Computed values

r2SCAN shifted to the HSE06 gap predicts that Bi1 Nd1 O6 Sr2 (P21/c, No. 14) has a refractive index (589 nm, nearly ⊥ ab plane) of 2.03, a refractive index n_b at 589 nm of 2.05 and a refractive index at 589 nm in a direction 3° from the a axis of 2.05.

r2SCAN shifted to the HSE06 gap gives K1 Li1 O3 Zr1 (Cmcm, No. 63) a n_a(589 nm) of 1.92, a refractive index n_b at 589 nm of 1.78 and a n (E ∥ c, λ = 589 nm) of 1.86.